Computed values

kesterite Cu2ZnSnSe4 (space group I-4) by Boltzmann equation in r2SCAN (remark: without scattering by electrons) → κph anisotropy (most conductive over least conductive direction) at T = 300 K in r2SCAN 1.06, r2SCAN phonon thermal conductivity κph in the direction of poorest heat conduction at 300 K 7.03 W/mK, direction-averaged lattice contribution to the thermal conductivity at 300 K from Boltzmann transport theory at the r2SCAN level 7.17 W/mK; vs experimental value: thermal conductivity = 3.2 W/(m K)